1. NiInCr4S8 (F-43m): r2SCAN EFG V_zz (Ni) -16.8 ×10²¹ V/m², EFG asymmetry parameter η at the Ni site 0.00, magnitude of C_Q(Ni) 65.9 MHz, maximum nickel nuclear quadrupole resonance (NQR) frequency 32.9 MHz, EFG V_zz (In) 2.32 ×10²¹ V/m², EFG asymmetry parameter η at the In site 0.00
2. RhPt2Ge4 (R-3m): r2SCAN EFG V_zz (Rh) -7.72 ×10²¹ V/m², EFG asymmetry parameter η at the Rh site 0.00
3. Co5Si (C2/m): r2SCAN EFG V_zz (Si) 1.37 ×10²¹ V/m², EFG asymmetry parameter η at the Si site 0.20
4. KPbSnBr5 (C2/c): r²SCAN+rVV10 EFG V_zz (K) 1.36 ×10²¹ V/m², EFG asymmetry parameter η at the K site 0.09, magnitude of C_Q(K) 1.98 MHz, maximum potassium nuclear quadrupole resonance (NQR) frequency 0.992 MHz, EFG V_zz (Pb) 14.5 ×10²¹ V/m², EFG asymmetry parameter η at the Pb site 0.51
5. CsAgO (I4/mmm): r²SCAN+rVV10 EFG V_zz (O) -8.89 ×10²¹ V/m², EFG asymmetry parameter η at the O site 0.13, magnitude of C_Q(O) 5.50 MHz, maximum oxygen nuclear quadrupole resonance (NQR) frequency 1.64 MHz
6. Rb2In4O7 (P-31m): r2SCAN EFG V_zz (Rb) -7.36 ×10²¹ V/m², EFG asymmetry parameter η at the Rb site 0.00, magnitude of C_Q(Rb) 23.8 MHz, maximum rubidium nuclear quadrupole resonance (NQR) frequency 11.9 MHz
7. Sc2Mg2Ag2CdTl (P-4m2): r2SCAN EFG V_zz (Sc) 0.08 ×10²¹ V/m², EFG asymmetry parameter η at the Sc site 0.61, magnitude of C_Q(Sc) 0.445 MHz, maximum scandium nuclear quadrupole resonance (NQR) frequency 0.092 MHz, EFG V_zz (Mg) -0.18 ×10²¹ V/m², EFG asymmetry parameter η at the Mg site 0.95
8. CaLaMg2 (P4/mmm): r2SCAN EFG V_zz (Ca) 1.15 ×10²¹ V/m², EFG asymmetry parameter η at the Ca site 0.00, magnitude of C_Q(Ca) 1.14 MHz, maximum calcium nuclear quadrupole resonance (NQR) frequency 0.244 MHz, EFG V_zz (La) -0.95 ×10²¹ V/m², EFG asymmetry parameter η at the La site 0.00
9. Fr2SnP2 (Ibam): r²SCAN+rVV10 EFG V_zz (Fr) -15.8 ×10²¹ V/m², EFG asymmetry parameter η at the Fr site 1, EFG V_zz (Sn) -2.22 ×10²¹ V/m², EFG asymmetry parameter η at the Sn site 0.00, EFG V_zz (P) -8.13 ×10²¹ V/m², EFG asymmetry parameter η at the P site 0.70
10. Na2Rh2GeSe6 (C2/m): r2SCAN EFG V_zz (Na) -0.32 ×10²¹ V/m², EFG asymmetry parameter η at the Na site 0.22, magnitude of C_Q(Na) 0.795 MHz, maximum sodium nuclear quadrupole resonance (NQR) frequency 0.401 MHz, EFG V_zz (Rh) 2.46 ×10²¹ V/m², EFG asymmetry parameter η at the Rh site 0.38
11. La2SbO5F (P21/c): r2SCAN EFG V_zz (Sb) 6.40 ×10²¹ V/m², EFG asymmetry parameter η at the Sb site 0.12, magnitude of C_Q(Sb) 84.0 MHz, maximum antimony nuclear quadrupole resonance (NQR) frequency 25.1 MHz, EFG V_zz (F) -2.94 ×10²¹ V/m², EFG asymmetry parameter η at the F site 0.82
12. Sc2PdGa2 (P4/mbm): r2SCAN EFG V_zz (Sc) -2.73 ×10²¹ V/m², EFG asymmetry parameter η at the Sc site 0.37, magnitude of C_Q(Sc) 14.5 MHz, maximum scandium nuclear quadrupole resonance (NQR) frequency 3.07 MHz, EFG V_zz (Pd) 7.29 ×10²¹ V/m², EFG asymmetry parameter η at the Pd site 0.00
13. SrMg2ZnGe (I4mm): r2SCAN EFG V_zz (Ge) 3.42 ×10²¹ V/m², EFG asymmetry parameter η at the Ge site 0.00, magnitude of C_Q(Ge) 16.2 MHz, maximum germanium nuclear quadrupole resonance (NQR) frequency 2.70 MHz
14. La2(CN2)NI (Cmmm): r2SCAN EFG V_zz (C) -3.95 ×10²¹ V/m², EFG asymmetry parameter η at the C site 0.02, EFG V_zz (I) 1.29 ×10²¹ V/m², EFG asymmetry parameter η at the I site 0.29, magnitude of C_Q(I) 21.5 MHz, maximum iodine nuclear quadrupole resonance (NQR) frequency 6.35 MHz
15. NaTl2TiCl6 (P-1): r²SCAN+U+rVV10 EFG V_zz (Na) 0.22 ×10²¹ V/m², EFG asymmetry parameter η at the Na site 0.13, magnitude of C_Q(Na) 0.561 MHz, maximum sodium nuclear quadrupole resonance (NQR) frequency 0.281 MHz, EFG V_zz (Tl) -4.58 ×10²¹ V/m², EFG asymmetry parameter η at the Tl site 0.05
16. AgScTe2O8 (Cmmm): r2SCAN EFG V_zz (Ag) -4.72 ×10²¹ V/m², EFG asymmetry parameter η at the Ag site 0.75, EFG V_zz (Sc) -5.41 ×10²¹ V/m², EFG asymmetry parameter η at the Sc site 0.80, magnitude of C_Q(Sc) 28.8 MHz, maximum scandium nuclear quadrupole resonance (NQR) frequency 5.74 MHz
17. Mn2CrSe6 (C2/m): r²SCAN+rVV10 EFG V_zz (Mn) -0.15 ×10²¹ V/m², EFG asymmetry parameter η at the Mn site 0.38, magnitude of C_Q(Mn) 1.19 MHz, maximum manganese nuclear quadrupole resonance (NQR) frequency 0.349 MHz, EFG V_zz (Cr) -0.39 ×10²¹ V/m², EFG asymmetry parameter η at the Cr site 0.60
18. BaPtAs2 (P2/m): r²SCAN+rVV10 EFG V_zz (Ba) -3.83 ×10²¹ V/m², EFG asymmetry parameter η at the Ba site 0.06, magnitude of C_Q(Ba) 21.8 MHz, maximum barium nuclear quadrupole resonance (NQR) frequency 10.9 MHz, EFG V_zz (As) 17.9 ×10²¹ V/m², EFG asymmetry parameter η at the As site 0.20
19. CaAg(SeO3)2 (C2/c): r2SCAN EFG V_zz (Ag) 4.55 ×10²¹ V/m², EFG asymmetry parameter η at the Ag site 0.65, EFG V_zz (Ca) -2.93 ×10²¹ V/m², EFG asymmetry parameter η at the Ca site 0.12, magnitude of C_Q(Ca) 2.89 MHz, maximum calcium nuclear quadrupole resonance (NQR) frequency 0.619 MHz
20. AgCuMnCl6 (C2/c): r²SCAN+U EFG V_zz (Mn) 0.47 ×10²¹ V/m², EFG asymmetry parameter η at the Mn site 0.45, magnitude of C_Q(Mn) 3.75 MHz, maximum manganese nuclear quadrupole resonance (NQR) frequency 1.08 MHz
21. BaLa2S4 (I-42d): r²SCAN+rVV10 EFG V_zz (Ba) 2.04 ×10²¹ V/m², EFG asymmetry parameter η at the Ba site 0.00, magnitude of C_Q(Ba) 11.7 MHz, maximum barium nuclear quadrupole resonance (NQR) frequency 5.83 MHz, EFG V_zz (La) 7.13 ×10²¹ V/m², EFG asymmetry parameter η at the La site 0.98
22. NbVWMo2 (P21/m): r2SCAN EFG V_zz (Nb) -0.94 ×10²¹ V/m², EFG asymmetry parameter η at the Nb site 0.67, magnitude of C_Q(Nb) 7.26 MHz, maximum niobium nuclear quadrupole resonance (NQR) frequency 1.17 MHz, EFG V_zz (V) -0.30 ×10²¹ V/m², EFG asymmetry parameter η at the V site 0.12
23. Ca5Au4Zn (P4/mmm): r2SCAN EFG V_zz (Zn) 1.03 ×10²¹ V/m², EFG asymmetry parameter η at the Zn site 0.00, magnitude of C_Q(Zn) 3.05 MHz, maximum zinc nuclear quadrupole resonance (NQR) frequency 0.914 MHz
24. Rb4AgBr3 (Cmmm): r²SCAN+rVV10 EFG V_zz (Ag) -0.58 ×10²¹ V/m², EFG asymmetry parameter η at the Ag site 0.49
25. LiRh(IO3)4 (P-1): r²SCAN+rVV10 EFG V_zz (Li) 0.075 ×10²¹ V/m², EFG asymmetry parameter η at the Li site 0.53, magnitude of C_Q(Li) 0.073 MHz, maximum lithium nuclear quadrupole resonance (NQR) frequency 0.038 MHz, EFG V_zz (Rh) -2.11 ×10²¹ V/m², EFG asymmetry parameter η at the Rh site 0.51
26. C12H12BN8O4PbRe (P-1): r²SCAN+rVV10 EFG V_zz (Pb) -26.9 ×10²¹ V/m², EFG asymmetry parameter η at the Pb site 0.37, EFG V_zz (Re) 9.77 ×10²¹ V/m², EFG asymmetry parameter η at the Re site 0.86, magnitude of C_Q(Re) 459 MHz, maximum rhenium nuclear quadrupole resonance (NQR) frequency 124 MHz
27. RbPtSi (Cmce): r2SCAN EFG V_zz (Rb) -5.58 ×10²¹ V/m², EFG asymmetry parameter η at the Rb site 0.13, magnitude of C_Q(Rb) 18.0 MHz, maximum rubidium nuclear quadrupole resonance (NQR) frequency 9.03 MHz, EFG V_zz (Si) -6.90 ×10²¹ V/m², EFG asymmetry parameter η at the Si site 0.97
28. YCo2Ni (R-3m): r2SCAN EFG V_zz (Co) 2.76 ×10²¹ V/m², EFG asymmetry parameter η at the Co site 0.53, magnitude of C_Q(Co) 28.1 MHz, maximum cobalt nuclear quadrupole resonance (NQR) frequency 5.84 MHz
29. Fr3RhF6 (Fm-3m): r2SCAN EFG V_zz (Rh) 0.00 ×10²¹ V/m², EFG V_zz (F) 13.0 ×10²¹ V/m², EFG asymmetry parameter η at the F site 0.00
30. Ba3SrBiO6 (R-3): r2SCAN EFG V_zz (Ba) -7.95 ×10²¹ V/m², EFG asymmetry parameter η at the Ba site 0.83, magnitude of C_Q(Ba) 45.4 MHz, maximum barium nuclear quadrupole resonance (NQR) frequency 25.1 MHz, EFG V_zz (Sr) -10.5 ×10²¹ V/m², EFG asymmetry parameter η at the Sr site 0.00
31. Sc4SnC2S (P-6m2): r2SCAN EFG V_zz (Sn) -38.2 ×10²¹ V/m², EFG asymmetry parameter η at the Sn site 0.00, EFG V_zz (C) 0.41 ×10²¹ V/m², EFG asymmetry parameter η at the C site 0.00, EFG V_zz (S) 2.30 ×10²¹ V/m², EFG asymmetry parameter η at the S site 0.00
32. Tl2Sn3Se6 (C2/m): r²SCAN+rVV10 EFG V_zz (Tl) -12.0 ×10²¹ V/m², EFG asymmetry parameter η at the Tl site 0.26